Computed values

r²SCAN predicts that orthorhombic ZnSiN2 has a volume of the conventional unit cell (Z = 4) of 164.5 Å³.